| compound | symmetry | system | theory | remark | result |
|---|---|---|---|---|---|
| In7AlP8 | F-43m | P on In's site, site 4a at 0 0 0 | r2SCAN+rVV10 with HSE06 band edges | further charges may be stable | no-phonon line energy for hole trapping by the defect in charge state +1 0.98 eV; Franck–Condon relaxation energy on hole trapping by the +1 charge state 0.24 eV; mean energy of the phonons coupled to hole capture by a centre of charge +1 33 meV; Huang–Rhys factor (lower bound) for hole capture in the +1 charge state 7.3; classical hole capture barrier (q = +1) 0.58 eV; luminescence peak if a centre of charge +1 captures a hole radiatively 0.74 eV |
| HgCd3S4 | P-43m | Hg vacancy | r2SCAN+rVV10 with HSE06 band edges | further charges may be stable | zero-phonon line for electron capture in charge state -1 0.87 eV; reorganization energy for electron capture by the q = -1 defect 0.51 eV; average phonon energy ⟨ħω⟩ for electron trapping at a defect of charge -1 17 meV; Huang–Rhys factor (lower bound) for electron capture in the -1 charge state 30.0; classical electron capture barrier ΔE_b (initial charge -1) 0.06 eV |
| Zn2SiO4 | I-42d | Co on Zn's site | r2SCAN with HSE06 band edges | - | zero-phonon line for electron capture in charge state +1 2.93 eV; reorganization energy for electron capture by the q = +1 defect 0.84 eV; average phonon energy ⟨ħω⟩ for electron trapping at a defect of charge +1 88 meV; Huang–Rhys factor (lower bound) for electron capture in the +1 charge state 9.6; classical electron capture barrier ΔE_b (initial charge +1) 1.29 eV; vertical emission energy for radiative electron capture by the +1 state 2.09 eV |
| tetragonal ordered CdSn₀.₅Si₀.₅As₂ | I-4, tetragonal | Co-for-Sn substitution (CoSn) | r2SCAN+rVV10 with HSE06 band edges | - | zero-phonon line for electron capture in charge state 0 0.56 eV; reorganization energy for electron capture by the q = 0 defect 0.10 eV; vertical emission energy for radiative electron capture by the 0 state 0.46 eV; 300 K emission peak width (FWHM) for capture of a CBM electron by the 0 charge state 0.17 eV |
| rhombohedral CdGaAsS | R3m, rhombohedral | Cd-site vacancy (VCd) | r2SCAN with HSE06 band edges | further charges may be stable | zero-phonon line for electron capture in charge state -1 0.53 eV; reorganization energy for electron capture by the q = -1 defect 0.65 eV; average phonon energy ⟨ħω⟩ for electron trapping at a defect of charge -1 20 meV; Huang–Rhys factor (lower bound) for electron capture in the -1 charge state 32.2; classical electron capture barrier ΔE_b (initial charge -1) 0.01 eV |
| orthorhombic ordered Bi₂Se₁.₅S₁.₅ | Pmc2₁, orthorhombic | Se-on-Bi antisite defect (SeBi), 2b site (0.5, 0.21, 0.65) | r2SCAN+rVV10 with HSE06 band edges | - | no-phonon line energy for hole trapping by the defect in charge state -1 0.93 eV; classical hole capture barrier (q = -1) 0.02 eV |
| triclinic ordered In₀.₅Ga₁.₅O₃ | P-1, triclinic | N-for-O substitution (NO), site multiplicity 2, Wyckoff letter i, coordinates 0.46, 0.35, 0.93 | r2SCAN with HSE06 band edges | - | zero-phonon line for electron capture in charge state 0 1.89 eV; reorganization energy for electron capture by the q = 0 defect 0.97 eV; average phonon energy ⟨ħω⟩ for electron trapping at a defect of charge 0 57 meV; Huang–Rhys factor (lower bound) for electron capture in the 0 charge state 16.9; classical electron capture barrier ΔE_b (initial charge 0) 0.22 eV; vertical emission energy for radiative electron capture by the 0 state 0.92 eV |
| ZnInGaO4 | R3m | Ir on In's site | DFT-HSE06 | - | no-phonon line energy for hole trapping by the defect in charge state 0 1.79 eV; Franck–Condon relaxation energy on hole trapping by the 0 charge state 0.70 eV; mean energy of the phonons coupled to hole capture by a centre of charge 0 64 meV; Huang–Rhys factor (lower bound) for hole capture in the 0 charge state 10.9; classical hole capture barrier (q = 0) 0.42 eV; luminescence peak if a centre of charge 0 captures a hole radiatively 1.09 eV |
| β-silicon triboride | - | Al-for-Si substitution (AlSi), Wyck. 8h, x/a = 0, y/b = 0.15, z/c = 0.0 | r2SCAN with HSE06 band edges | further charges may be stable | no-phonon line energy for hole trapping by the defect in charge state -1 1.22 eV; Franck–Condon relaxation energy on hole trapping by the -1 charge state 0.19 eV; mean energy of the phonons coupled to hole capture by a centre of charge -1 90 meV; Huang–Rhys factor (lower bound) for hole capture in the -1 charge state 2.1; classical hole capture barrier (q = -1) 1.38 eV; luminescence peak if a centre of charge -1 captures a hole radiatively 1.03 eV |
| monoclinic CaZn₃O₄ | Cm, monoclinic | Zn-site vacancy (VZn), at (0.24, 0, 0.89), Wyckoff 2a | r2SCAN with HSE06 band edges | further charges may be stable | zero-phonon line for electron capture in charge state -1 1.36 eV; reorganization energy for electron capture by the q = -1 defect 0.62 eV; average phonon energy ⟨ħω⟩ for electron trapping at a defect of charge -1 51 meV; Huang–Rhys factor (lower bound) for electron capture in the -1 charge state 12.2; classical electron capture barrier ΔE_b (initial charge -1) 0.22 eV; vertical emission energy for radiative electron capture by the -1 state 0.73 eV |
| orthorhombic BaF2 | Pnma | O on F's site, site 4c at 0.36 0.25 0.43 | r2SCAN with HSE06 band edges | - | zero-phonon line for electron capture in charge state 0 4.95 eV; reorganization energy for electron capture by the q = 0 defect 1.40 eV; average phonon energy ⟨ħω⟩ for electron trapping at a defect of charge 0 29 meV; Huang–Rhys factor (lower bound) for electron capture in the 0 charge state 48.9; vertical emission energy for radiative electron capture by the 0 state 3.55 eV |
| rock-salt magnesium sulfide | - | vanadium-for-Mg substitution | r2SCAN with HSE06 band edges | - | zero-phonon line for electron capture in charge state +1 2.35 eV; reorganization energy for electron capture by the q = +1 defect 0.49 eV; average phonon energy ⟨ħω⟩ for electron trapping at a defect of charge +1 42 meV; Huang–Rhys factor (lower bound) for electron capture in the +1 charge state 11.8; classical electron capture barrier ΔE_b (initial charge +1) 1.75 eV; vertical emission energy for radiative electron capture by the +1 state 1.86 eV |
| GeSe2 | Fdd2 | Sb on Ge's site, site 16b at 0.12 0.14 -0.02 | r2SCAN+rVV10 with HSE06 band edges | - | zero-phonon line for electron capture in charge state +1 1.27 eV; reorganization energy for electron capture by the q = +1 defect 0.56 eV; average phonon energy ⟨ħω⟩ for electron trapping at a defect of charge +1 16 meV; classical electron capture barrier ΔE_b (initial charge +1) 0.23 eV; vertical emission energy for radiative electron capture by the +1 state 0.71 eV; 300 K emission peak width (FWHM) for capture of a CBM electron by the +1 charge state 0.41 eV |
| B-Ta2O5 | C2/c | interstitial Ar | r2SCAN with HSE06 band edges | further charges may be stable | zero-phonon line for electron capture in charge state +3 3.07 eV; 300 K emission peak width (FWHM) for capture of a CBM electron by the +3 charge state 0.61 eV |
| triclinic ordered GeSe₀.₇₅S₀.₂₅ | P-1, triclinic | Ti-for-Ge substitution (TiGe), site multiplicity 2, Wyckoff letter i, coordinates 0.24, 0.62, 0.62 | DFT-HSE06 | further charges may be stable | zero-phonon line for electron capture in charge state +1 0.85 eV; reorganization energy for electron capture by the q = +1 defect 0.20 eV; average phonon energy ⟨ħω⟩ for electron trapping at a defect of charge +1 24 meV; Huang–Rhys factor (lower bound) for electron capture in the +1 charge state 8.3; classical electron capture barrier ΔE_b (initial charge +1) 0.50 eV; vertical emission energy for radiative electron capture by the +1 state 0.64 eV |
| orthorhombic BaGe₂O₅ (barium digermanate) | Cmce, orthorhombic | C-for-O substitution (CO), Wyckoff position 8f (0, 0.17, 0.4) | r2SCAN with HSE06 band edges | - | zero-phonon line for electron capture in charge state +3 1.98 eV; reorganization energy for electron capture by the q = +3 defect 1.56 eV; average phonon energy ⟨ħω⟩ for electron trapping at a defect of charge +3 40 meV; Huang–Rhys factor (lower bound) for electron capture in the +3 charge state 39.3; classical electron capture barrier ΔE_b (initial charge +3) 0.03 eV |
| HfS2 | R-3m | Nb on Hf's site | r2SCAN+rVV10 with HSE06 band edges | - | no-phonon line energy for hole trapping by the defect in charge state 0 1.06 eV; Franck–Condon relaxation energy on hole trapping by the 0 charge state 0.30 eV; mean energy of the phonons coupled to hole capture by a centre of charge 0 32 meV; Huang–Rhys factor (lower bound) for hole capture in the 0 charge state 9.5; classical hole capture barrier (q = 0) 0.46 eV; luminescence peak if a centre of charge 0 captures a hole radiatively 0.75 eV |
| tetragonal ordered BeSn₀.₅Ge₀.₅As₂ | I-4, tetragonal | O-for-As substitution (OAs) | r2SCAN with HSE06 band edges | - | zero-phonon line for electron capture in charge state 0 0.98 eV; reorganization energy for electron capture by the q = 0 defect 0.56 eV; average phonon energy ⟨ħω⟩ for electron trapping at a defect of charge 0 23 meV; Huang–Rhys factor (lower bound) for electron capture in the 0 charge state 23.8; classical electron capture barrier ΔE_b (initial charge 0) 0.08 eV; vertical emission energy for radiative electron capture by the 0 state 0.42 eV |
| orthorhombic Lu₂WO₆ | P2₁2₁2₁, orthorhombic | Cl-for-O substitution (ClO), at (0.18, 0.64, 0.82), Wyckoff 4a | r2SCAN with HSE06 band edges | - | no-phonon line energy for hole trapping by the defect in charge state 0 3.92 eV; Franck–Condon relaxation energy on hole trapping by the 0 charge state 0.97 eV; mean energy of the phonons coupled to hole capture by a centre of charge 0 75 meV; Huang–Rhys factor (lower bound) for hole capture in the 0 charge state 12.9; classical hole capture barrier (q = 0) 2.25 eV; luminescence peak if a centre of charge 0 captures a hole radiatively 2.95 eV |
| polar orthorhombic zirconia | - | Y-for-Zr substitution (YZr) | r2SCAN with HSE06 band edges | - | zero-phonon line for electron capture in charge state 0 4.76 eV; reorganization energy for electron capture by the q = 0 defect 1.07 eV; average phonon energy ⟨ħω⟩ for electron trapping at a defect of charge 0 55 meV; Huang–Rhys factor (lower bound) for electron capture in the 0 charge state 19.5; classical electron capture barrier ΔE_b (initial charge 0) 3.18 eV; vertical emission energy for radiative electron capture by the 0 state 3.69 eV |
| orthorhombic La₃GaO₆ | Cmc2₁, orthorhombic | Mg-for-La substitution (MgLa), 8b site (0.19, 0.39, 0.04) | r2SCAN with HSE06 band edges | further charges may be stable | zero-phonon line for electron capture in charge state 0 4.26 eV; reorganization energy for electron capture by the q = 0 defect 1.60 eV; average phonon energy ⟨ħω⟩ for electron trapping at a defect of charge 0 53 meV; Huang–Rhys factor (lower bound) for electron capture in the 0 charge state 30.4; classical electron capture barrier ΔE_b (initial charge 0) 1.11 eV; vertical emission energy for radiative electron capture by the 0 state 2.66 eV |
| monoclinic WO(P₂O₇) | C2/m, monoclinic | Nb-for-W substitution (NbW) | r2SCAN+rVV10 with HSE06 band edges | further charges may be stable | zero-phonon line for electron capture in charge state 0 1.98 eV; reorganization energy for electron capture by the q = 0 defect 1.45 eV; average phonon energy ⟨ħω⟩ for electron trapping at a defect of charge 0 84 meV; Huang–Rhys factor (lower bound) for electron capture in the 0 charge state 17.2; classical electron capture barrier ΔE_b (initial charge 0) 0.05 eV |
| Aurivillius-phase SrBi2Ta2O9 | Cmc21 | Sr vacancy | r2SCAN with HSE06 band edges | further charges may be stable | zero-phonon line for electron capture in charge state -1 2.83 eV; reorganization energy for electron capture by the q = -1 defect 1.30 eV; average phonon energy ⟨ħω⟩ for electron trapping at a defect of charge -1 52 meV; Huang–Rhys factor (lower bound) for electron capture in the -1 charge state 24.8; classical electron capture barrier ΔE_b (initial charge -1) 0.45 eV; vertical emission energy for radiative electron capture by the -1 state 1.53 eV |
| monoclinic InGa₂Te₃ | C2/m, monoclinic | In-site vacancy (VIn) | r2SCAN+rVV10 with HSE06 band edges | further charges may be stable | no-phonon line energy for hole trapping by the defect in charge state -3 1.37 eV; Franck–Condon relaxation energy on hole trapping by the -3 charge state 0.33 eV; mean energy of the phonons coupled to hole capture by a centre of charge -3 9 meV; Huang–Rhys factor (lower bound) for hole capture in the -3 charge state 38.8; classical hole capture barrier (q = -3) 0.80 eV; luminescence peak if a centre of charge -3 captures a hole radiatively 1.04 eV |
| altaite (lead telluride) | - | native Te interstitial (Teᵢ) | r2SCAN+rVV10 with HSE06 band edges | further charges may be stable | zero-phonon line for electron capture in charge state +2 0.93 eV; reorganization energy for electron capture by the q = +2 defect 0.77 eV; average phonon energy ⟨ħω⟩ for electron trapping at a defect of charge +2 8 meV; Huang–Rhys factor (lower bound) for electron capture in the +2 charge state 94.6; classical electron capture barrier ΔE_b (initial charge +2) 0.01 eV |
| monoclinic Bi₁₀Mo₃O₂₄ | C2, monoclinic | Cl-for-O substitution (ClO), Wyck. 4c, x/a = 0.18, y/b = 0.14, z/c = 0.84 | r2SCAN with HSE06 band edges | further charges may be stable | no-phonon line energy for hole trapping by the defect in charge state 0 2.53 eV; Franck–Condon relaxation energy on hole trapping by the 0 charge state 0.79 eV; mean energy of the phonons coupled to hole capture by a centre of charge 0 71 meV; Huang–Rhys factor (lower bound) for hole capture in the 0 charge state 11.0; classical hole capture barrier (q = 0) 0.96 eV; luminescence peak if a centre of charge 0 captures a hole radiatively 1.74 eV |
| schafarzikite-type zinc antimonite | - | Sb-on-Zn antisite defect (SbZn) | r2SCAN with HSE06 band edges | - | zero-phonon line for electron capture in charge state +2 2.02 eV; reorganization energy for electron capture by the q = +2 defect 1.16 eV; average phonon energy ⟨ħω⟩ for electron trapping at a defect of charge +2 49 meV; classical electron capture barrier ΔE_b (initial charge +2) 0.16 eV; vertical emission energy for radiative electron capture by the +2 state 0.86 eV; 300 K emission peak width (FWHM) for capture of a CBM electron by the +2 charge state 0.65 eV |
| La2Zr2O7 | Fd-3m | Co on Zr's site | r2SCAN with HSE06 band edges | further charges may be stable | no-phonon line energy for hole trapping by the defect in charge state -2 2.82 eV; Franck–Condon relaxation energy on hole trapping by the -2 charge state 0.86 eV; mean energy of the phonons coupled to hole capture by a centre of charge -2 62 meV; Huang–Rhys factor (lower bound) for hole capture in the -2 charge state 13.9; luminescence peak if a centre of charge -2 captures a hole radiatively 1.96 eV |
| bixbyite yttrium oxide | - | Sn-for-Y substitution (SnY), at (0, 0, 0), Wyckoff 8a | DD-RSH-CAM | - | no-phonon line energy for hole trapping by the defect in charge state -2 6.34 eV; Franck–Condon relaxation energy on hole trapping by the -2 charge state 1.47 eV; mean energy of the phonons coupled to hole capture by a centre of charge -2 42 meV; Huang–Rhys factor (lower bound) for hole capture in the -2 charge state 35.2; classical hole capture barrier (q = -2) 4.03 eV; luminescence peak if a centre of charge -2 captures a hole radiatively 4.87 eV |
| orthorhombic SrAl₂Se₄ | Cccm, orthorhombic | Fe-for-Al substitution (FeAl) | r2SCAN+rVV10 with HSE06 band edges | - | no-phonon line energy for hole trapping by the defect in charge state -1 2.05 eV; Franck–Condon relaxation energy on hole trapping by the -1 charge state 0.35 eV; mean energy of the phonons coupled to hole capture by a centre of charge -1 28 meV; Huang–Rhys factor (lower bound) for hole capture in the -1 charge state 12.6; classical hole capture barrier (q = -1) 2.04 eV; luminescence peak if a centre of charge -1 captures a hole radiatively 1.70 eV |
| rhombohedral AuOF | R-3, rhombohedral | Tm-for-Au substitution (TmAu) | r2SCAN with HSE06 band edges | - | zero-phonon line for electron capture in charge state +1 2.39 eV; reorganization energy for electron capture by the q = +1 defect 0.16 eV; average phonon energy ⟨ħω⟩ for electron trapping at a defect of charge +1 49 meV; classical electron capture barrier ΔE_b (initial charge +1) 8.00 eV; vertical emission energy for radiative electron capture by the +1 state 2.23 eV; 300 K emission peak width (FWHM) for capture of a CBM electron by the +1 charge state 0.24 eV |
| rhombohedral InF₃ (indium fluoride) | R-3c, rhombohedral | Cu interstitial defect (Cuᵢ) | r2SCAN with HSE06 band edges | further charges may be stable | no-phonon line energy for hole trapping by the defect in charge state +1 3.69 eV; Franck–Condon relaxation energy on hole trapping by the +1 charge state 1.91 eV; mean energy of the phonons coupled to hole capture by a centre of charge +1 35 meV; Huang–Rhys factor (lower bound) for hole capture in the +1 charge state 54.8; classical hole capture barrier (q = +1) 0.41 eV; luminescence peak if a centre of charge +1 captures a hole radiatively 1.77 eV |